Within r2SCAN+U, SrLu2O4 (space group Cmcm) is found to have a density of 8.45 g/cm³ and an energy above competing phases of 33 meV/atom.
Pb2Ru2O7 (space group P2/c) was studied in r²SCAN, where its calculated least direct gap equals 1.02 eV.